Simulation summary

RhInGa2 [Cmcm, no. 63] by r²SCAN => principal component of the electric field gradient at the rhodium site -5.20 ×10²¹ V/m², η_Q(Rh) 0.97, principal component of the electric field gradient at the indium site -21.0 ×10²¹ V/m², η_Q(In) 0.65, unsigned quadrupole coupling constant (QCC) of In 391 MHz, highest pure quadrupole resonance frequency of indium 63.0 MHz
PbBi6Te10 [R-3m, no. 166] by r2SCAN+rVV10 => principal component of the electric field gradient at the lead site -0.48 ×10²¹ V/m², η_Q(Pb) 0.00
LaPt2SbAs [P4/nmm, no. 129] by r²SCAN => principal component of the electric field gradient at the lanthanum site -4.20 ×10²¹ V/m², η_Q(La) 0.00, unsigned quadrupole coupling constant (QCC) of La 20.9 MHz, highest pure quadrupole resonance frequency of lanthanum 4.48 MHz, principal component of the electric field gradient at the antimony site 0.74 ×10²¹ V/m², η_Q(Sb) 0.00
AuSb2 [Pnnm, no. 58] by r2SCAN+rVV10 => principal component of the electric field gradient at the antimony site 4.90 ×10²¹ V/m², η_Q(Sb) 0.92, unsigned quadrupole coupling constant (QCC) of Sb 64.3 MHz, highest pure quadrupole resonance frequency of antimony 17.2 MHz
SrLaAg2 [Amm2] by r²SCAN => principal component of the electric field gradient at the strontium site -2.45 ×10²¹ V/m², η_Q(Sr) 0.54, unsigned quadrupole coupling constant (QCC) of Sr 18.0 MHz, highest pure quadrupole resonance frequency of strontium 2.93 MHz, principal component of the electric field gradient at the lanthanum site 3.84 ×10²¹ V/m², η_Q(La) 0.35
Cs2KThAt6 [P4/mmm, no. 123] by r2SCAN+rVV10 => principal component of the electric field gradient at the cesium site 0.13 ×10²¹ V/m², η_Q(Cs) 0.25, unsigned quadrupole coupling constant (QCC) of Cs 0.011 MHz, highest pure quadrupole resonance frequency of cesium 0.002 MHz
Ba2TiSe4 [P21/m] by r2SCAN+rVV10 => principal component of the electric field gradient at the titanium site 1.26 ×10²¹ V/m², η_Q(Ti) 0.45, unsigned quadrupole coupling constant (QCC) of Ti 7.52 MHz, highest pure quadrupole resonance frequency of titanium 1.58 MHz
CaCu2GaGe [Imm2, no. 44] by r²SCAN => principal component of the electric field gradient at the calcium site 1.32 ×10²¹ V/m², η_Q(Ca) 0.24, unsigned quadrupole coupling constant (QCC) of Ca 1.30 MHz, highest pure quadrupole resonance frequency of calcium 0.277 MHz, principal component of the electric field gradient at the gallium site 1.73 ×10²¹ V/m², η_Q(Ga) 0.81
Cs2HgZrSe4 [Fddd, no. 70] by r2SCAN+rVV10 => principal component of the electric field gradient at the cesium site 3.87 ×10²¹ V/m², η_Q(Cs) 0.17, unsigned quadrupole coupling constant (QCC) of Cs 0.321 MHz, highest pure quadrupole resonance frequency of cesium 0.069 MHz, principal component of the electric field gradient at the zirconium site -2.08 ×10²¹ V/m², η_Q(Zr) 0.41
Y12Ni5Bi [Immm] by r²SCAN => principal component of the electric field gradient at the bismuth site 12.7 ×10²¹ V/m², η_Q(Bi) 0.65, unsigned quadrupole coupling constant (QCC) of Bi 130 MHz, highest pure quadrupole resonance frequency of bismuth 20.9 MHz
Ra2Cu2O3 [C2/m, no. 12] by r²SCAN => principal component of the electric field gradient at the radium site 37.0 ×10²¹ V/m², η_Q(Ra) 0.12, principal component of the electric field gradient at the copper site -9.56 ×10²¹ V/m², η_Q(Cu) 0.13, unsigned quadrupole coupling constant (QCC) of Cu 50.9 MHz, highest pure quadrupole resonance frequency of copper 25.5 MHz
C10H16CuIN4Se2 [C2/c, no. 15] by r2SCAN+rVV10 => principal component of the electric field gradient at the copper site 7.17 ×10²¹ V/m², η_Q(Cu) 0.31, unsigned quadrupole coupling constant (QCC) of Cu 38.1 MHz, highest pure quadrupole resonance frequency of copper 19.4 MHz, principal component of the electric field gradient at the selenium site 55.1 ×10²¹ V/m², η_Q(Se) 0.45
Yb2O2(SO4) [C2/c, no. 15] by r²SCAN => principal component of the electric field gradient at the sulfur site 1.03 ×10²¹ V/m², η_Q(S) 0.06, unsigned quadrupole coupling constant (QCC) of S 1.73 MHz, highest pure quadrupole resonance frequency of sulfur 0.866 MHz
TiNbMo2 [P4/mmm, no. 123] by r²SCAN => principal component of the electric field gradient at the titanium site 0.15 ×10²¹ V/m², η_Q(Ti) 0.00, unsigned quadrupole coupling constant (QCC) of Ti 0.894 MHz, highest pure quadrupole resonance frequency of titanium 0.192 MHz, principal component of the electric field gradient at the niobium site -1.16 ×10²¹ V/m², η_Q(Nb) 0.00
LaFeNi2 [R-3m] by r²SCAN => principal component of the electric field gradient at the lanthanum site -11.8 ×10²¹ V/m², η_Q(La) 0.00, unsigned quadrupole coupling constant (QCC) of La 58.5 MHz, highest pure quadrupole resonance frequency of lanthanum 12.5 MHz, principal component of the electric field gradient at the iron site 8.06 ×10²¹ V/m², η_Q(Fe) 0.00
Ba4Pt3Ge [Pmm2, no. 25] by r²SCAN => principal component of the electric field gradient at the germanium site 1.96 ×10²¹ V/m², unsigned quadrupole coupling constant (QCC) of Ge 9.27 MHz, highest pure quadrupole resonance frequency of germanium 1.51 MHz
LaNiPdSb2 [P4/nmm] by r²SCAN => principal component of the electric field gradient at the lanthanum site 3.19 ×10²¹ V/m², η_Q(La) 0.00, unsigned quadrupole coupling constant (QCC) of La 15.9 MHz, highest pure quadrupole resonance frequency of lanthanum 3.40 MHz, principal component of the electric field gradient at the nickel site -0.83 ×10²¹ V/m², η_Q(Ni) 0.00
PrMgGa [P-62m, no. 189] by r²SCAN => principal component of the electric field gradient at the magnesium site -0.47 ×10²¹ V/m², η_Q(Mg) 0.43, unsigned quadrupole coupling constant (QCC) of Mg 2.25 MHz, highest pure quadrupole resonance frequency of magnesium 0.653 MHz
Zn4InSe5 [R3m, no. 160] by r2SCAN+rVV10 => principal component of the electric field gradient at the indium site -5.85 ×10²¹ V/m², η_Q(In) 0.00, unsigned quadrupole coupling constant (QCC) of In 109 MHz, highest pure quadrupole resonance frequency of indium 18.2 MHz
GeI3Br [Pmn21, no. 31] by r2SCAN+rVV10 => principal component of the electric field gradient at the germanium site 1.40 ×10²¹ V/m², η_Q(Ge) 0.74, unsigned quadrupole coupling constant (QCC) of Ge 6.63 MHz, highest pure quadrupole resonance frequency of germanium 1.05 MHz, principal component of the electric field gradient at the bromine site 56.0 ×10²¹ V/m², η_Q(Br) 0.05
ScInSn2 [P4/mmm, no. 123] by r²SCAN => principal component of the electric field gradient at the scandium site -0.11 ×10²¹ V/m², η_Q(Sc) 0.00, unsigned quadrupole coupling constant (QCC) of Sc 0.576 MHz, highest pure quadrupole resonance frequency of scandium 0.123 MHz, principal component of the electric field gradient at the indium site 6.66 ×10²¹ V/m², η_Q(In) 0.00
Ba2SnSe3F2 [Pnma] by r2SCAN+rVV10 => principal component of the electric field gradient at the fluorine site -0.46 ×10²¹ V/m², η_Q(F) 0.20
BaLaMnNbO6 [P1] by r2SCAN+U => principal component of the electric field gradient at the niobium site 1.14 ×10²¹ V/m², η_Q(Nb) 0.89, unsigned quadrupole coupling constant (QCC) of Nb 8.83 MHz, highest pure quadrupole resonance frequency of niobium 1.37 MHz
C9H14N2O2S [P-1, no. 2] by r2SCAN+rVV10 => principal component of the electric field gradient at the sulfur site 20.9 ×10²¹ V/m², η_Q(S) 0.60, unsigned quadrupole coupling constant (QCC) of S 35.1 MHz, highest pure quadrupole resonance frequency of sulfur 18.6 MHz
Ce2SiO4Te [Pbcm, no. 57] by r2SCAN+U => principal component of the electric field gradient at the silicon site 2.30 ×10²¹ V/m², η_Q(Si) 0.11, principal component of the electric field gradient at the tellurium site 4.83 ×10²¹ V/m², η_Q(Te) 0.26
Mg2HfAl5 [I4/mmm] by r²SCAN => principal component of the electric field gradient at the magnesium site -0.13 ×10²¹ V/m², η_Q(Mg) 0.00, unsigned quadrupole coupling constant (QCC) of Mg 0.631 MHz, highest pure quadrupole resonance frequency of magnesium 0.189 MHz, principal component of the electric field gradient at the hafnium site -8.31 ×10²¹ V/m², η_Q(Hf) 0.00
Co7NiP4 [Pm, no. 6] by r²SCAN => principal component of the electric field gradient at the nickel site -3.46 ×10²¹ V/m², η_Q(Ni) 0.40, unsigned quadrupole coupling constant (QCC) of Ni 13.6 MHz, highest pure quadrupole resonance frequency of nickel 6.95 MHz
Li4AgAl [Immm, no. 71] by r²SCAN => principal component of the electric field gradient at the aluminum site 1.20 ×10²¹ V/m², η_Q(Al) 0.73, unsigned quadrupole coupling constant (QCC) of Al 4.24 MHz, highest pure quadrupole resonance frequency of aluminum 1.17 MHz
KCu4As2 [R-3m] by r²SCAN => principal component of the electric field gradient at the potassium site -1.67 ×10²¹ V/m², η_Q(K) 0.00, unsigned quadrupole coupling constant (QCC) of K 2.44 MHz, highest pure quadrupole resonance frequency of potassium 1.22 MHz, principal component of the electric field gradient at the arsenic site -5.28 ×10²¹ V/m², η_Q(As) 0.00
Ti5NbNi4 [P4/mmm, no. 123] by r²SCAN => principal component of the electric field gradient at the niobium site -1.31 ×10²¹ V/m², η_Q(Nb) 0.00, unsigned quadrupole coupling constant (QCC) of Nb 10.2 MHz, highest pure quadrupole resonance frequency of niobium 1.69 MHz
RbPbInTe3 [Cmcm, no. 63] by r2SCAN+rVV10 => principal component of the electric field gradient at the indium site -9.53 ×10²¹ V/m², η_Q(In) 0.53, unsigned quadrupole coupling constant (QCC) of In 178 MHz, highest pure quadrupole resonance frequency of indium 29.0 MHz
BaMnIrP2 [I-4m2, no. 119] by r²SCAN => principal component of the electric field gradient at the barium site -8.84 ×10²¹ V/m², η_Q(Ba) 0.05, unsigned quadrupole coupling constant (QCC) of Ba 50.4 MHz, highest pure quadrupole resonance frequency of barium 25.2 MHz, η_Q(Mn) 0.06